When In$_4$SbAs$_3$ (P$\bar{4}$3m, cubic) is calculated with r²SCAN+rVV10, the net moment per formula unit is 0.00 μB. We ran r2SCAN on Ni$_{21}$Ge$_2$B$_6$ (Fm$\bar{3}$m, cubic) and found that its total magnetic moment per formula unit is 1.34 μB. When HgZnI$_4$ (P2$_1$/m, monoclinic) is calculated with vdW-DF-cx, the total magnetic moment is 0.00 μB per formula unit. When RhCo4Ni (P3m1) is calculated with PBEsol (remark: another spin order may be lower), the net moment per formula unit is 7.69 μB.